Calculated properties

We ran LDA on MoCl6 in No. 162 and found that its conventional cell volume is 151.8 Å³, its number of atoms in the cell is 7 and its volume per atom is 21.69 Å³.